Simulation summary

crystal, symmetry, functional, remark, result
In₃Ag₅S₄, Cm, DFT-r2SCAN, -, conventional cell volume 617.5 Å³; number of atoms in the cell 24
KBCl₄, I4̄2m, DFT-r2SCAN, -, conventional cell volume 658.8 Å³; number of formula units Z 4
LiYTe₂, P4/mmm, vdW-DF3-opt1, -, conventional cell volume (4 atoms) 111.4 Å³
La₂BiI, R3̄m, DFT-r2SCAN, -, "conventional cell volume (hexagonal axes, 24 atoms) 992.9 Å³"
Li, R3̄m, DFT-PBEsol, -, conventional cell volume (hexagonal axes) 60.31 Å³; number of atoms in the cell 3
CaPtIn, P6̄2m, DFT-r2SCAN, -, conventional cell volume (9 atoms) 200.3 Å³; volume per atom 22.26 Å³
Co₂Ni, Pnma, DFT-r2SCAN, -, conventional cell volume 127.2 Å³; number of atoms in the cell 12
GeSe₃S, P2₁, r²SCAN+rVV10, -, conventional cell volume 277.2 Å³; number of formula units Z 2; volume per atom 27.72 Å³
Cu2HgSiTe2Se2, C2, r²SCAN+rVV10, -, conventional cell volume 396.5 Å³; number of formula units Z 2
Hf₃Pd₆In, P4/mmm, DFT-r2SCAN, -, conventional cell volume 172.4 Å³; number of atoms in the cell 10
ZrCu₅, F4̄3m, DFT-r2SCAN, -, conventional cell volume 317.5 Å³; number of atoms in the cell 24
BaFe2O6, P-31m, DFT-PBEsol, not the ground state, conventional cell volume 118.3 Å³; number of formula units Z 1
TiTaMoRu₃, P3m1, DFT-HSE06, -, conventional cell volume 88.93 Å³; number of atoms in the cell 6
KNd₂CuS₄, Cmcm, DFT-HSE06, -, conventional cell volume (32 atoms) 794.9 Å³; volume per atom 24.84 Å³
BaMgCu2V2O8, P-3, DFT-r2SCAN, -, conventional cell volume 173.1 Å³; number of atoms in the cell 14
MgSc₂O₄, Fd3̄m, DFT-HSE06, -, conventional cell volume (Z = 8) 668.1 Å³; volume per atom 11.93 Å³